Computed values

Crystal & Space group & System & Functional & Remark & Work function Φ [eV] \\
\hline
Sc$_{3}$Si$_{5}$ & P$\bar{6}$2m & (10$\bar{1}$0) facet & r²SCAN & - & 4.4 \\
La4Mg3Sn & R-3m & (11-20) surface & r2SCAN+rVV10 & - & 3.1 \\
MoNiP & P$\bar{6}$2m & (11$\bar{2}$1) facet, top layer 2 P, then 2 Mo & r²SCAN & - & 4.5 \\
Ba$_{6}$Pd$_{5}$ & R$\bar{3}$ & (0001) facet & r²SCAN & - & 2.2 \\
CoNiAs & F-43m & (110) surface, 7.6 Å film & HSE03 & - & 4.8 \\
HfGeS & P4/nmm & (001) facet & r²SCAN & - & 4.5 \\
TaNiB & Cmcm & (010) facet, top layer Ni, then Ta & r²SCAN & - & 5.1 \\
ScMo$_{2}$Re$_{2}$C$_{4}$ & P$\bar{3}$m1 & (01$\bar{1}$2) facet & r²SCAN & - & 4.2 \\
PtCu$_{6}$ & R$\bar{3}$ & (11$\bar{2}$0) facet, 10.2 Å thick layer & PBEsol & - & 4.6 \\
ScRh6P4 & P-6 & (0001) surface, ending in ScRh3P over Rh3P3 & r²SCAN & - & 4.4 \\
β-Nb2C & P-31m & (11-22) surface & r²SCAN & - & 3.7 \\
Sn$_{3}$CuO$_{4}$ & - & 2D sheet & HISS & doubtful & 5.0 \\
perovskite-type SmRh$_{3}$B & - & (111) facet, top layer B, then SmRh$_{3}$ & r²SCAN & - & 4.6 \\
Zr3Ru2OsB3 & Pmma & (100) surface & r²SCAN & - & 3.5 \\
Ag$_{2}$In & - & (101) surface slab, around 8 Å thick, {610} surface in the parent cubic setting, substitutional Bi on the outermost In sites & HISS & - & 4.3 \\
TiMo6 & Fmmm & (100) surface, 7.8 Å film & r2SCAN+SOC & - & 3.9 \\
Co$_{6}$Si$_{2}$B & P$\bar{6}$2m & (0001) facet, top layer Co$_{3}$B, then Co$_{3}$Si$_{2}$ & r²SCAN & - & 4.0 \\
Ta$_{3}$B$_{2}$ & P4/mbm & (110) facet, top layer Ta, then 2 Ta & r²SCAN & - & 4.8 \\
Ni2Ga2Ge & P3m1 & (11-20) surface, no spin & r²SCAN & - & 4.7 \\
Nb$_{3}$CN$_{2}$ & P2$_{1}$ & (110) facet, 8.8 Å thick layer & r2SCAN+D3(BJ) & - & 3.7 \\
Hf$_{3}$ZrN$_{4}$ & R$\bar{3}$m & (01$\bar{1}$8) facet & r²SCAN & - & 2.1 \\
CaSc2Zn9 & C2/m & (100) surface, 12.8 Å film & BLYP & - & 2.9 \\
La3Ta2N6 & - & (101) film, about 12 Å thick, with Cr for the outermost Ta & r²SCAN & - & 3.2 \\
CoSn & P6/mmm & (10$\bar{1}$0) facet, ISPIN = 1 & PBEsol & - & 4.4 \\